First-principles data

1. Pb2SeTe (Pmmn): DFT (PBEsol) unit cell volume (8 atoms) 247.3 Å³, volume per atom 30.91 Å³
2. NaGd2WO6 (C2/m): r²SCAN+U unit cell volume (Z = 2) 265.8 Å³, volume per atom 13.29 Å³